At the MACE-MPA-0 (machine-learned potential) level, BaCl2 (space group P-62m) shows a unit cell volume (Z = 3) of 274.0 Å³ and a volume per atom of 30.44 Å³.